triclinic CaCuIrO5 [P-1] / r2SCAN+U / calculated band gap 0.12 eV
orthorhombic ordered Sn0.125Ge0.125Si0.75 [Pmm2], shear strain of +1.5% between the [010] and [001] directions / r²SCAN / calculated band gap 0.41 eV